{"compound": "Li-Au compound LiAu3", "space_group": "Pm-3m, No. 221", "method": "r2SCAN", "net spin moment [μ_B/atom]": 0.00}